## Na3BaLaO4 (Pm)
r²SCAN results
volume of the unit cell (Z = 1): 154.0 Å³

## CrB-type CaSi (Cmcm, no. 63)
r²SCAN results
volume of the unit cell: 189.6 Å³
number of formula units Z: 4

## cubic Mg2TlCd intermetallic (F-43m, no. 216)
GGA-PBE results
volume of the unit cell: 392.7 Å³
number of atoms in the cell: 16

## monoclinic NaCuTiSe3 (sodium copper titanium selenide) (P2_1/m, no. 11)
r²SCAN results
volume of the unit cell (Z = 2): 251.3 Å³

## Pb2ZrSnO6 (Pm)
SevenNet-l3i5 (machine-learned potential) results
volume of the unit cell: 148.1 Å³
number of atoms in the cell: 10

## monoclinic Sr7Pd5 intermetallic (C2/m, no. 12)
r²SCAN results
volume of the unit cell: 772.1 Å³
number of atoms in the cell: 24
volume per atom: 32.17 Å³

## tetragonal SrHfO3 (I4/mcm, no. 140)
PET-OMat-S (machine-learned potential) results
volume of the unit cell: 277.9 Å³
number of atoms in the cell: 20

## B2 FeAl
SevenNet-l3i5 (machine-learned potential) results
volume of the unit cell: 23.66 Å³
number of formula units Z: 1